First-principles data

A random alloy of Ni2.167Co0.833V2O8 (Cmce, No. 64) was studied in r²SCAN+U, where its site-averaged size of the atomic-sphere spin moment on cobalt equals 2.58 μB, its site-averaged size of the atomic-sphere spin moment on nickel equals 1.68 μB and its site-averaged size of the atomic-sphere spin moment on vanadium equals 0.05 μB.